Task: estimate the DFT (r2SCAN) result for InGaSe2 (space group R3m).
Answer: cell volume (hexagonal axes, 12 atoms) 283.6 Å³

Q: What does DFT (r2SCAN) give for LaAg$_{8}$Se$_{6}$ (lanthanum silver selenide) (space group R$\bar{3}$, #148)?
A: The unit cell volume (hexagonal axes) is 1089 Å³ and the number of formula units Z is 3.

Q: What does r2SCAN+rVV10 give for NbPd$_{3}$Te$_{3}$ (niobium palladium telluride) (space group Amm2, #38)?
A: The conventional cell volume (56 atoms) is 1214 Å³.

Task: estimate the DFT-LDA result for Mg$_{4}$BrClI$_{6}$ (space group Cm, #8).
Answer: unit cell volume 728.4 Å³, number of formula units Z 2 and volume per atom 30.35 Å³

Q: What does DFT (r2SCAN) give for BaPt$_{4}$In intermetallic (space group F$\bar{4}$3m, #216)?
A: The unit-cell volume is 474.0 Å³ and the number of atoms in the cell is 24.

Task: estimate the DFT (PBE) result for ordered CdS$_{0.5}$Se$_{0.5}$ (space group P3m1, #156).
Answer: cell volume V 112.0 Å³ and number of atoms in the cell 4

Task: estimate the DFT (r2SCAN) result for NbVCr2Al2 (space group P-3m1).
Answer: cell volume V (6 atoms) 89.82 Å³

Task: estimate the DFT (r2SCAN) result for V$_{8}$MoTc$_{2}$ intermetallic (space group C2/m, #12).
Answer: unit cell volume 297.7 Å³, number of atoms in the cell 22 and volume per atom 13.53 Å³

Task: estimate the PET-OMAD-S (machine-learned potential) result for VMo$_{5}$N$_{3}$ (vanadium molybdenum nitride) (space group P3m1, #156).
Answer: unit cell volume (Z = 1) 102.7 Å³

Q: What does r2SCANh give for tetragonal BiAl₂Se₄ (space group P4/nnc)?
A: The unit cell volume (28 atoms) is 779.5 Å³ and the volume per atom is 27.84 Å³.

Task: estimate the DFT-LDA result for TlNiS (space group P21/c).
Answer: unit cell volume 229.4 Å³ and number of atoms in the cell 12

Task: estimate the r2SCAN+U result for Ba$_{4}$NpHf$_{3}$O$_{12}$ (barium neptunium hafnium oxide) (space group Im$\bar{3}$m, #229).
Answer: unit cell volume (Z = 2) 611.6 Å³